Crystal	Symmetry	System	Theory	Result
cubic Sr(NO3)2	Pa-3	O-site F	HSE06	trap level Et − Ev (+/0) 2.12 eV; donor ionization energy (+/0) 3.76 eV; acceptor ionization energy (0/-) 2.69 eV; trap depth Ec − Et (0/-) 3.19 eV
Rh6Zn5Al	Cmmm	-	r²SCAN	Im ε_inter at ħω = 3 eV 12; Im ε_inter at ħω = 5 eV 4.1
cubic TiIrSn	F-43m	-	r²SCAN	shear modulus 42 GPa; elastic modulus (E) 116 GPa
Zn2SCl2	P-3m1	-	optB88-vdW	frequency of the lowest Γ-point optical mode (negative values denote imaginary frequencies) 45.08 cm^-1
triclinic AsPO2F2	P1	-	SevenNet-0+D3(BJ) (machine-learned potential)	atomic volume 16.0 Å³ per atom
rhombohedral Sr2RhAl	R3m	-	HSE06	average DOS within approximately ±0.2 eV of the Fermi level 0.616 states/eV per atom; Fermi-surface average of vF 4.891 10⁵ m/s
tetragonal ordered ZnSe0.8S0.2	I-4	-	r²SCAN	density 5.08 g cm⁻³; signed distance to the hull of all other phases (positive above) 4 meV/atom; cohesive energy per atom 2.91 eV atom⁻¹
monoclinic Dy2O2(SO4)	C2/c	T/K = 300	r²SCAN	median mean free path of heat-carrying phonons 11 nm; median vg of heat-carrying phonons 2.2 km s⁻¹; median relaxation time of heat-carrying phonons 5.2 ps